Calculated properties

At the AM05 level, Pb2NbTiO6 (P4/mmm) shows a unit cell volume of 127.5 Å³ and a number of atoms in the cell of 10. According to PBEsol, ordered KLiTe0.25Se0.75 (No. 6) has a unit cell volume of 292.7 Å³ and a number of atoms in the cell of 12. According to LDA, In2Ga2AlAs5 (R3m) has a unit cell volume (hexagonal axes) of 731.0 Å³ and a number of formula units Z of 3. According to PET-MAD-S 1.6 (machine-learned potential), dizirconium silicide (No. 62) has a unit cell volume (12 atoms) of 239.2 Å³ and a volume per atom of 19.93 Å³. At the r2SCAN+rVV10 level, CaGeP2S6 (No. 7) shows a unit cell volume of 433.4 Å³, a number of formula units Z of 2 and a volume per atom of 21.67 Å³. According to GFN1-xTB (tight binding), HgAg2Br2I2 (No. 1) has a unit cell volume (7 atoms) of 247.4 Å³ and a volume per atom of 35.34 Å³. At the BEEF-vdW level, InNi2Ti (No. 123) shows a unit cell volume (4 atoms) of 59.68 Å³. At the r2SCANh level, half-Heusler RhScTe shows a unit cell volume of 245.2 Å³ and a number of atoms in the cell of 12. According to r2SCAN, AlAu3Pd3 (No. 65) has a unit cell volume of 468.7 Å³ and a number of atoms in the cell of 28. At the r2SCAN level, Ti2ZrO6 (No. 162) shows a unit cell volume of 99.63 Å³ and a number of formula units Z of 1. According to r2SCAN, Ag7Pd2 (No. 162) has a unit cell volume of 149.8 Å³, a number of atoms in the cell of 9 and a volume per atom of 16.65 Å³. According to r2SCAN, Cd2Mg2S3Se (Pmm2) has a unit cell volume of 198.6 Å³ and a number of formula units Z of 1. According to r2SCAN+rVV10, ZnCuAgSiTe4 (No. 82) has a unit cell volume of 443.0 Å³ and a number of formula units Z of 2. According to SevenNet-l3i5+D3(BJ) (machine-learned potential), zinc germanate (No. 74) has a unit cell volume of 301.4 Å³ and a number of formula units Z of 4. At the PBE level, barium titanium sulfide (No. 221) shows a unit cell volume of 113.1 Å³, a number of atoms in the cell of 5 and a volume per atom of 22.62 Å³. According to PBEsol, Co2CaO6 (No. 162) has a unit cell volume (9 atoms) of 99.99 Å³. According to PET-OMAD-S (machine-learned potential), β-MoGe2 (I4/mmm) has a unit cell volume of 88.82 Å³ and a number of atoms in the cell of 6. At the PET-MAD-S 1.6 (machine-learned potential) level, thorium titanate (No. 15) shows a unit cell volume (Z = 4) of 436.6 Å³. At the r2SCAN+rVV10 level, ZnCd2HgSe4 (No. 111) shows a unit cell volume of 215.3 Å³ and a number of formula units Z of 1. At the r2SCAN level, LiScSe2 (No. 164) shows a unit cell volume of 82.54 Å³ and a number of formula units Z of 1. According to r2SCAN, C4H7I2NSe2 (No. 9) has a unit cell volume (64 atoms) of 1048 Å³. At the r2SCAN level, cubic YOF (F-43m) shows a unit cell volume of 156.0 Å³ and a number of atoms in the cell of 12. According to BLYP, rock-salt KCl (Fm-3m) has a unit cell volume of 270.6 Å³ and a number of formula units Z of 4. According to MACE-MPA-0 (machine-learned potential), SrAl2SnO6 (I-42m) has a unit cell volume of 214.8 Å³, a number of formula units Z of 2 and a volume per atom of 10.74 Å³. At the vdW-DF-C09 level, potassium hexafluoroaurate (No. 148) shows a unit cell volume (hexagonal axes, 24 atoms) of 339.2 Å³. According to r2SCAN, Tl5Tb3 (No. 63) has a unit cell volume (32 atoms) of 852.2 Å³ and a volume per atom of 26.63 Å³. At the SevenNet-0 (machine-learned potential) level, ordered PdS0.5Se0.5 (No. 115) shows a unit cell volume (4 atoms) of 84.24 Å³. According to PBEsol, MgHfO3 (Pnma) has a unit cell volume (20 atoms) of 222.6 Å³ and a volume per atom of 11.13 Å³. At the r2SCAN+rVV10 level, ZrCa2I6 (No. 10) shows a unit cell volume of 680.6 Å³ and a number of atoms in the cell of 18. According to r2SCAN, In3PtSn8 (Pm-3m) has a unit cell volume (12 atoms) of 342.2 Å³ and a volume per atom of 28.51 Å³. According to SCAN+rVV10, Sn3C3Si2 (No. 156) has a unit cell volume (Z = 1) of 133.5 Å³. At the r2SCAN+rVV10 level, PtIrCl7F (C2) shows a unit cell volume (40 atoms) of 928.4 Å³.